Calculated properties

Compound & Symmetry & Functional & Remark & Energy above the hull (EAH) [meV per atom] & Volumetric mass density [g/cm3] \\
\hline
orthorhombic Nd2NCl3 & Pbcn, No. 60 & r²SCAN & 4f levels left out & 0.0 & 4.67 \\